First-principles data

Compound & Symmetry & Method & Result \\
\hline
Sr2CdO3 & I4/mmm & SevenNet-l3i5+D3(BJ) (machine-learned potential) & cell volume V (Z = 2) 191.2 Å³ \\
Al2 As2 B1 P1 & I$\bar{4}$m2, No. 119 & GGA-PBEsol & unit cell volume 226.4 Å³; number of atoms in the cell 12 \\
GeBi2Se2Te2 & R3m & rev-vdW-DF2 & unit cell volume (hexagonal axes) 624.3 Å³; number of formula units Z 3 \\
N1 V2 Zr1 & P4/nmm, No. 129 & r2SCAN meta-GGA & unit cell volume 104.2 Å³; number of atoms in the cell 8; volume per atom 13.02 Å³ \\